Cu2(PO4)F (C2/c) by r²SCAN -> vib. entropy (50 K) 11.2 J/(mol K), vib. entropy (100 K) 41.6 J/(mol K), vib. entropy (200 K) 104.0 J/(mol K), vib. entropy (298 K) 155.2 J/(mol K), vib. entropy (600 K) 268.8 J/(mol K), vib. entropy (1000 K) 363.2 J/(mol K)
Sc3Hf4NbN8 (R-3m) by r²SCAN -> E above hull 34 meV atom⁻¹, cohesion energy 7.11 eV/atom, N(EF) 0.25 per eV per atom, Sommerfeld parameter γ from the bare DOS at EF 9.4 mJ/(mol K²), density 9.62 g/cm^3, formation energy E_f calculated with spin–orbit coupling (SOC) -1.967 eV/atom
ZnMn4S8 (F-43m) by r²SCAN -> E above hull 32 meV atom⁻¹, cohesion energy 3.76 eV/atom, N(EF) 0.33 per eV per atom, Sommerfeld parameter γ from the bare DOS at EF 10.0 mJ/(mol K²), density 3.71 g/cm^3
SrAg2Zn3 (P6/mmm) by r²SCAN -> E above hull 20 meV atom⁻¹, cohesion energy 2.21 eV/atom, N(EF) 0.44 per eV per atom, Sommerfeld parameter γ from the bare DOS at EF 6.24 mJ/(mol K²), density 7.06 g/cm^3
ZrTiGaC (Pm), m/n superlattice, m = 1, n = 1 by PBEsol+DMFT -> Sommerfeld coefficient γ 4.040 mJ/(mol K²)
PtSn in which lead replaces 5 of 10 tin atoms by r²SCAN -> volumetric change from elements to compound -4.59 %, formation enthalpy -0.489 eV/atom, energy relative to the lowest-energy decomposition products -0.0020 eV/atom
CaSc2Pd4Zn (R-3m) by r²SCAN -> E above hull 90 meV atom⁻¹, cohesion energy 4.24 eV/atom, N(EF) 0.51 per eV per atom, Sommerfeld parameter γ from the bare DOS at EF 9.68 mJ/(mol K²), density 7.18 g/cm^3
MoNi4P (P21/m) by PET-OMat, harmonic, at constant volume, on a structure that the potential relaxed and DFT didn't -> constant-volume heat capacity CV at 298 K (MLIP, harmonic approximation) 135.6 J/(mol K)